First-principles data

Crystal	Space group	System	Method	Result
NaMgInCl6	P-31c	-	hybrid DFT (HSE06)	theoretical smallest direct band-gap energy E_g,dir 5.20 eV; theoretical E_gap with SO coupling 5.20 eV
Rb2Zn3(SeO3)4	P2_1/c	structure relaxed at the r²SCAN level	HISS	theoretical smallest direct band-gap energy E_g,dir 6.35 eV